{"compound": "SrP₂Se₆", "space_group": "P2₁, No. 4", "method": "r²SCAN", "volume of the unit cell [Å³]": 511.0, "number of atoms in the cell": 18}
{"compound": "MnRuIrSn7", "space_group": "Fmm2", "method": "GGA-PBE", "conventional cell volume [Å³]": 1709, "number of atoms in the cell": 80}
{"compound": "LaAlS3", "space_group": "R-3c", "method": "WC", "cell volume V (hexagonal axes, 30 atoms) [Å³]": 609.7}
{"compound": "CoPtCu5", "space_group": "R3m", "method": "SevenNet-l3i5 (machine-learned potential)", "unit cell volume (hexagonal axes, Z = 3) [Å³]": 264.5, "volume per atom [Å³]": 12.60}
{"compound": "Bi₂MgSrCs₂", "space_group": "P4̄m2, No. 115", "method": "MS-B86bl", "unit cell volume [Å³]": 279.6, "number of formula units Z": 1}
{"compound": "LaGaTe2", "space_group": "Pmc21", "method": "HISS", "unit cell volume [Å³]": 235.0, "number of atoms in the cell": 8}
{"compound": "AlScAs₂", "space_group": "R3m, No. 160", "method": "PET-OMat-S (machine-learned potential)", "unit cell volume (hexagonal axes, Z = 3) [Å³]": 313.6}
{"compound": "Co₂HfSi₂", "space_group": "I4/mmm, No. 139", "method": "PET-OMat-S (machine-learned potential)", "unit cell volume [Å³]": 133.6, "number of formula units Z": 2}
{"compound": "Co₅Hf₄Sc", "space_group": "P4/mmm, No. 123", "method": "r²SCAN", "unit cell volume (Z = 1) [Å³]": 158.8}
{"compound": "C17H13AgClN3S", "space_group": "P-1", "method": "r2SCAN+rVV10", "unit cell volume [Å³]": 753.8, "number of formula units Z": 2, "volume per atom [Å³]": 10.47}
{"compound": "ScZn₂NaS₄", "space_group": "P3̄m1, No. 164", "method": "r²SCAN", "conventional cell volume [Å³]": 159.9, "number of formula units Z": 1}
{"compound": "In₂PtCa₈", "space_group": "C2/m, No. 12", "method": "GGA-PBEsol", "cell volume (Z = 2) [Å³]": 668.7}
{"compound": "antiperovskite SnY₃C", "method": "r²SCAN", "unit-cell volume (5 atoms) [Å³]": 116.7}
{"compound": "CuPt₃", "space_group": "I4/mmm, No. 139", "method": "rSCAN", "unit cell volume (Z = 2) [Å³]": 115.9, "volume per atom [Å³]": 14.49}
{"compound": "Ni₃Au", "space_group": "Pm3̄m, No. 221", "method": "SCAN", "volume of the unit cell [Å³]": 48.30, "number of formula units Z": 1}
{"compound": "Zr₂CaBaO₆", "space_group": "P4/mmm, No. 123", "method": "rigid-ion Morse (force field)", "conventional cell volume (10 atoms) [Å³]": 143.9, "volume per atom [Å³]": 14.39}
{"compound": "Ag₂TeO₃", "space_group": "Cm, No. 8", "method": "r²SCAN", "conventional cell volume (Z = 2) [Å³]": 185.8}
{"compound": "Zn₂Ir₃Sr", "space_group": "P6/mmm, No. 191", "method": "SevenNet-0 (machine-learned potential)", "unit-cell volume [Å³]": 108.5, "number of formula units Z": 1}
{"compound": "Ir₂ZrSc", "space_group": "Cmmm, No. 65", "method": "rev-vdW-DF2", "volume of the conventional unit cell (8 atoms) [Å³]": 137.8, "volume per atom [Å³]": 17.23}
{"compound": "Ag5Au5Zn2", "space_group": "C2/m", "method": "r²SCAN", "unit cell volume (24 atoms) [Å³]": 404.4}
{"compound": "SnMn₂YSi", "space_group": "I4mm, No. 107", "method": "GGA-PBEsol", "remark": "not the ground state", "volume of the conventional unit cell [Å³]": 173.6, "number of formula units Z": 2}
{"compound": "Rh5Al2Si", "space_group": "Pbam", "method": "r²SCAN", "unit cell volume [Å³]": 212.2, "number of atoms in the cell": 16, "volume per atom [Å³]": 13.26}
{"compound": "Ge₂Si₃", "space_group": "R3̄m, No. 166", "method": "BEEF-vdW", "volume of the unit cell (hexagonal axes) [Å³]": 651.0, "number of atoms in the cell": 30}
{"compound": "tiemannite (HgSe)", "method": "WC", "unit cell volume (8 atoms) [Å³]": 234.9, "volume per atom [Å³]": 29.36}